Calculated properties

Crystal  Space group  Functional  Remark  Result
AuInTeSe  R3m  revPBE  -  cell volume V (hexagonal axes, Z = 3) 313.9 Å³
LuPt₃B  P4mm, tetragonal  PET-OMAD-S (machine-learned potential)  -  cell volume V (5 atoms) 76.37 Å³
La₂Y₂O₄TeSe  Amm2, orthorhombic  SevenNet-l3i5 (machine-learned potential)  -  cell volume V 406.8 Å³; number of formula units Z 2; volume per atom 20.34 Å³
Rb2ZrWCl6  P-3m1  MACE-MPA-0 (machine-learned potential)  doubtful: it relaxed to a cell whose proportions differ from the given one's by over 8%  cell volume V 263.0 Å³; number of formula units Z 1; volume per atom 26.30 Å³
alpha-moly disilicide  I4/mmm, tetragonal  HSE06  -  cell volume V 79.38 Å³; number of formula units Z 2
La4RuCd  F-43m  r2SCAN  -  cell volume V 2869 Å³; number of formula units Z 16; volume per atom 29.89 Å³
Cu₇S₄  P1, triclinic  r2SCAN  -  cell volume V 171.6 Å³; number of formula units Z 1
R8 elemental silicon  -  PBEsol  -  cell volume V (hexagonal axes, 24 atoms) 427.4 Å³; volume per atom 17.81 Å³
Rb₄KH₅  R3̄m, rhombohedral  PBEsol  -  cell volume V (hexagonal axes) 755.9 Å³; number of formula units Z 3; volume per atom 25.20 Å³
CoO  P42/mnm  r2SCAN+U  -  cell volume V 100.2 Å³; number of atoms in the cell 8
Ca₂Sb₂O₇ (calcium pyroantimonate)  P2₁, monoclinic  HSE06  -  cell volume V (44 atoms) 565.8 Å³
LiAlS₂ (lithium aluminum disulfide)  P4̄m2, tetragonal  PBEsol  -  cell volume V 78.05 Å³; number of atoms in the cell 4
LiBaVO₄  P6₃, hexagonal  r2SCAN  -  cell volume V 215.2 Å³; number of atoms in the cell 14; volume per atom 15.37 Å³
Fe₂Te₃ (ferric telluride)  P3̄1c, trigonal  PET-OMat-S (machine-learned potential)  -  cell volume V (20 atoms) 411.4 Å³
Se (elemental selenium)  P3₁21, trigonal  PBE+D3(BJ)  -  cell volume V 73.32 Å³; number of atoms in the cell 3
Na3FeCrV3O12  Ia-3  r2SCAN  -  cell volume V 1858 Å³; number of atoms in the cell 160; volume per atom 11.61 Å³
Ba4Sn2SeS7  P1  optB88-vdW  -  cell volume V 435.5 Å³; number of formula units Z 1
W₂TeSeS₂  Pm, monoclinic  r2SCAN+D4  -  cell volume V (6 atoms) 123.6 Å³
Mg₂Hg₃S₄Se  I4̄m2, tetragonal  PBEsol  -  cell volume V 499.8 Å³; number of formula units Z 2
β-thallium(I) tellurite  -  r2SCAN+rVV10  -  cell volume V 472.1 Å³; number of atoms in the cell 24
BaSrZr2O6  P4/mmm  PET-MAD-S 1.6 (machine-learned potential)  -  cell volume V 145.3 Å³; number of formula units Z 1
Zr₃MoRu₂Si₃  Amm2, orthorhombic  optB86b-vdW  -  cell volume V (Z = 2) 289.0 Å³
TiGeN₂O  Cc, monoclinic  HSE06  -  cell volume V (Z = 4) 306.5 Å³
Ni₉SiTe₂  I4/mmm, tetragonal  r2SCAN  -  cell volume V 288.5 Å³; number of atoms in the cell 24